r²SCAN run on Sc5Pd6Ga (space group Immm) finished: Fermi-level density of states = 0.55 per eV per atom
r²SCAN run on Ga2AlCrSe6 (space group C2/c) finished: gallium phonon band centre = 171 1/cm, aluminum phonon band centre = 248 1/cm, chromium phonon band centre = 216 1/cm, selenium phonon band centre = 150 1/cm
HSE run on NpBr3Cl (space group Pmma) finished: calculated smallest direct gap = 2.92 eV
r²SCAN run on NiTiScSi2 (space group C2/m, No. 12) finished: bulk elastic modulus = 146 GPa
r2SCAN+rVV10 run on I-42m Cu2ZnGeS4(001) on Fm-3m K2S(110), fit 2 finished: work of separation per unit area = 0.615 J/m², shortest distance across the interface = 2.18 Å, interface dipole Δ = 1.42 eV
HSE run on K2Cs4SbP (space group P-6m2, No. 187), under uniaxial strain of +2% in the [0001] direction (remark: doubtful) finished: hole effective mass (harmonic mean over directions) = 1.457 m_e
PBEsol+D3 run on CdCl2-type magnesium dichloride, free-standing 2D crystal, 4 layers thick finished: E_vac − E_CBM = 2.36 eV
r2SCAN+U+rVV10 run on MnSr2Br6 (space group P21/c, No. 14) finished: energy above the hull (EAH) = 0.0 meV/atom, density = 4.44 g/cm3
HSE12s run on PdPtZr6 (space group I4/mmm, No. 139), (100) facet, 9.3 Å thick film finished: electron work function = 3.81 eV
r²SCAN run on Ir5Ti6Ge (space group C2/m, No. 12) finished: bulk resistivity times mean free path along the axis where the product is largest = 37.0 ×10⁻¹⁶ Ω m²
r2SCAN+U shifted to the HSE06 gap run on CsMn(NO2)3 (space group R3) finished: refractive index perpendicular to the c axis at 589 nm = 1.77, real part of the refractive index for E ∥ c at 589 nm = 1.73
r2SCAN+rVV10 run on Zr3Al3C5 (space group P63/mmc), wavelength: 690, thickness: 10 finished: a* value = 6, CIE 1976 colour parameter b* = -7, CIE 1976 a,b chroma = 9, solar absorptance of a flat surface = 59 %, T_vis (daylight, 10 nm thick film) = 55 %, spectral width of the hyperbolic region = 0.73 eV
r²SCAN run on La3Rh7P2 (space group Cmmm) finished: Rh–P nearest-neighbor distance = 2.31 Å, La–Rh nearest-neighbor distance = 2.90 Å
r2SCAN + SOC run on In3AlSb4 (space group I-42m) finished: valence-band Δ_SO = 0.71 eV, energy separation of the spin-split valence bands = 0.00 meV, spin splitting Δ_CB = 0.00 meV, conduction band spin splitting parameter α_c = 0.06 eV Å
r²SCAN run on cubic scandium mononitride, ε_biax = +1% in the (001) plane finished: calculated band-gap energy = 0.31 eV [expt.: unstrained ScN (Fm-3m): band gap = 0.9 eV]
AM05 run on Ti2NbVO8F2 (space group Cm), on the lattice of Zr2NbVO8F2 finished: calculated minimum direct band gap = 2.453 eV
r²SCAN run on HfPd (space group Cmcm) finished: electron occupation of the 5d subshell per hafnium atom = 2.9, occupied Hf 5d band center relative to the Fermi level = -2.56 eV, electron occupation of the 4d subshell per palladium atom = 9.1, occupied Pd 4d band center relative to the Fermi level = -4.18 eV
HSE run on BaCaBiH (space group P-6m2) finished: calculated band-gap energy = 1.08 eV
GW (G0W0@r2SCAN) run on InLaTeO6 (space group P-31c, No. 163) finished: calculated smallest direct gap = 5.45 eV, Z_VBM = 0.77, quasiparticle renormalization factor Z at the CBM = 0.83, calculated band gap with SOC = 5.40 eV, calculated smallest same-k valence-to-conduction gap with SOC = 5.44 eV
r²SCAN run on GaScSiO5 (space group Pnnm, No. 58) finished: density = 3.70 g/cm3, energy above the lowest-energy combination of other phases = 63 meV/atom, atomization energy per atom = 6.17 eV atom⁻¹
GGA-PBEsol run on cubic Hf3N4 (space group I-43d), -1.2% uniaxial strain along [111] finished: hole effective mass (harmonic mean over directions) = 0.604 m_e, elastic strain energy = 1.769 meV/atom, uniaxial stress (tension positive) = -4.540 GPa
r2SCAN+rVV10 run on ZnTe(110) (F-43m) with a ZnCl2(010) (Pna21) overlayer finished: work of separation per unit area = 0.41 J/m², shortest distance across the interface = 2.33 Å, interface dipole Δ = 1.25 eV
r²SCAN run on Pd3NiMn (space group Cmcm, No. 63) finished: Ni quadrupolar coupling magnitude = 22.4 MHz, highest pure quadrupole resonance frequency of nickel = 11.3 MHz
GGA-PBEsol run on SnAl2ZnAs4 (space group I-42m, No. 121) finished: frequency of the lowest Γ-point optical mode (negative values denote imaginary frequencies) = 74.29 1/cm
r²SCAN run on CmSb3O9 (space group Cmcm) finished: Sb–O nearest-neighbor distance = 1.92 Å, minimum Cm–O interatomic distance = 2.40 Å
r2SCAN+U run on CrErTeO6 (space group P-31c, No. 163) finished: one-dimensional rms displacement of Er atoms at 0 K = 0.030 Å, one-dimensional rms displacement of Cr atoms at 0 K = 0.036 Å, one-dimensional rms displacement of Te atoms at 0 K = 0.027 Å, one-dimensional rms displacement of O atoms at 0 K = 0.053 Å
r2SCAN+U+rVV10 run on CuPd(HCO3)(NO3)3 (space group P21, No. 4), (111) facet, same facet, different termination (remark: perhaps lowered by a distortion) finished: surface formation energy = 0.39 J/m²
r²SCAN run on Al3RhGd3Ge2 (space group P-62m, No. 189) finished: ω_p = 2.44 eV, Fermi velocity v_F (rms) = 3.92 ×10⁵ m/s, electrical resistivity times electron MFP = 35.0 ×10⁻¹⁶ Ω m², lowest plasma frequency ω_p = 2.40 eV, maximum plasma frequency = 2.53 eV, resistivity–mean free path product along the best axis = 28.3 ×10⁻¹⁶ Ω m²
HSE run on NbO (space group Pm-3m), -0.5% uniaxial strain along [111] (remark: without LO-TO splitting) finished: highest phonon wavenumber at q = 0 (without LO–TO splitting) = 515 1/cm
r2SCAN+rVV10 run on Sr3BiN(110) (Pm-3m) with an Au(111) (Fm-3m) overlayer (remark: this method failed a lab check: work of separation) finished: work of separation per unit area = 1.25 J/m²
r²SCAN run on CuNb5 (space group P4/mmm, No. 123) finished: electron occupation of the 4d subshell per niobium atom = 4.3, occupied Nb 4d band center relative to the Fermi level = -1.78 eV, electron occupation of the 3d subshell per copper atom = 9.6, occupied Cu 3d band center relative to the Fermi level = -3.38 eV
r²SCAN run on Mo3Al2C (space group P4132), Nb substituting for Mo, 1 in 12 finished: lattice parameter along the a axis = 6.874 Å, lattice volume change on a per-atom basis = 0.948 %